Calculated properties

According to r2SCAN, barium bismuth fluoride (BaBi2F11) in Ibam, #72 has a Drude plasma frequency of 1.25 eV, a root mean square (RMS) electron velocity on the Fermi surface of 2.10 ×10⁵ m/s, a λ × ρ_0 of 71.7 ×10⁻¹⁶ Ω m², a minimum plasma energy ħω_p of 0.46 eV, an ω_p,max of 1.60 eV and a ρλ product along the best axis of 46.5 ×10⁻¹⁶ Ω m².

At the r2SCAN level, Cu2ZnIn2SeS4 in Cm, #8 shows a cell volume per atom of 21.5 Å3/atom.

According to r²SCAN+U, bismuth nickel oxide (Bi2NiO6) in P4_2/mnm, #136 has a number of 2p electrons per oxygen atom in filled states of 5.0 and an occupied O 2p band center relative to the valence band maximum of -2.38 eV.

According to r²SCAN-L, the (001) surface of V3CrMn in Cmcm (6.1 Å film) (remark: doubtful: it includes the strain energy of another functional's geometry) has a surface energy per unit area of 3.07 J/m2.

According to r2SCAN, MgAgIn2 in R-3m has a position of the reflectivity dip of 520 nm and a reflectance at the dip minimum of 78 %.

According to DD-RSH-CAM, a Hg antisite on the Se site in magnesium mercury selenide (MgHg2Se3) in Imm2, #44 (site 4d at 0 0.16 0.25) has a (+1/+2) thermodynamic transition level above the valence band edge of 1.31 eV, a (+1/+2) thermodynamic transition level below the conduction band edge of 0.02 eV, a (0/+1) thermodynamic transition level above the valence band edge of 1.33 eV and a (0/+1) thermodynamic transition level below the conduction band edge of 0.00 eV.

According to r2SCAN, Be on Ga's site next to In on Ga's site in β-Ga2O3 in C2/m has a (0/+1) thermodynamic transition level above the valence band edge of -0.09 eV and a (−1/0) thermodynamic transition level above the valence band edge of 0.42 eV.

According to r2SCAN, ScNi2In intermetallic in P6_3/mmc, #194 has a cell volume per atom of 15.8 Å3/atom.